[PET-OMat-S (machine-learned potential)] Mg2Cd2Zn2Se5S (space group C2, #5): unit cell volume = 625.5 Å³, number of atoms in the cell = 24
[HSE06+D3] SiSe2 (space group P-3m1): unit cell volume (Z = 1) = 60.42 Å³
[r2SCAN+rVV10] ZrPdGe (space group Pnma): unit cell volume = 203.6 Å³, number of atoms in the cell = 12, volume per atom = 16.97 Å³
[rVV10] TaSeTe (space group P3m1, #156): unit cell volume (Z = 1) = 76.17 Å³, volume per atom = 25.39 Å³
[GGA-PBEsol] RbFeTe2 (space group C2/c, #15): unit cell volume (16 atoms) = 524.6 Å³
[r²SCAN] DyAsO4 (space group I41/amd, #141): unit cell volume (24 atoms) = 317.2 Å³
[MACE-MPA-0 (machine-learned potential)] RuPb4P4 (space group P1, #1): unit cell volume (Z = 1) = 223.9 Å³, volume per atom = 24.88 Å³
[GGA-PBEsol] Hg2H (space group P-3m1, #164): unit cell volume (3 atoms) = 51.81 Å³, volume per atom = 17.27 Å³
[PET-OMAD-S+D3(BJ) (machine-learned potential)] orthorhombic CaTiO3 (space group Pnma, #62): unit cell volume (20 atoms) = 215.5 Å³, volume per atom = 10.78 Å³
[r²SCAN] LiNbO2 (space group P63/mmc): unit cell volume = 76.18 Å³, number of formula units Z = 2
[vdW-DF-cx] H2Mg2O3 (space group P-3m1, #164): unit cell volume (Z = 1) = 60.68 Å³, volume per atom = 8.668 Å³
[r²SCAN] NaLi2CeSb2 (space group P-3m1, #164): unit cell volume = 145.7 Å³, number of formula units Z = 1
[r²SCAN] Mg2Cd4TeSSe4 (space group C2/m): unit cell volume = 544.3 Å³, number of formula units Z = 2
[PET-OMAD-S (machine-learned potential)] Ga7N5P2 (space group I-4m2, #119): unit cell volume = 378.1 Å³, number of atoms in the cell = 28
[MACE-MPA-0+D3(BJ) (machine-learned potential)] Cs3GaO3 (space group C2/m, #12): unit cell volume = 658.0 Å³, number of atoms in the cell = 28
[PBEsol0] Sc2AlN3 (space group Immm): unit cell volume (Z = 2) = 122.5 Å³, volume per atom = 10.21 Å³
[r²SCAN] Zn6SeTe5 (space group Cmmm, #65): unit cell volume (24 atoms) = 553.3 Å³
[GGA-PBEsol] ZnSiSbAs (space group I212121): unit cell volume (16 atoms) = 387.0 Å³
[r2SCAN+rVV10] C10H12O3 (space group P-1, #2): unit cell volume = 415.5 Å³, number of formula units Z = 2
[MACE-MPA-0 (machine-learned potential)] PdPtGeSi (space group Pm): unit cell volume = 252.6 Å³, number of atoms in the cell = 16
[r²SCAN] SnGeO4 (space group Cmmm): unit cell volume = 128.0 Å³, number of formula units Z = 2
[r2SCAN+D3(BJ)] Zr2TiN (space group P63/mmc): unit cell volume = 132.4 Å³, number of atoms in the cell = 8, volume per atom = 16.55 Å³
[r2SCAN+rVV10] (NH4)4(CO3)(HCO3)2·H2O (space group Fmm2, #42): unit cell volume (148 atoms) = 1146 Å³
[rev-vdW-DF2] GeSeS (space group Pmmn, #59): unit cell volume (Z = 2) = 143.8 Å³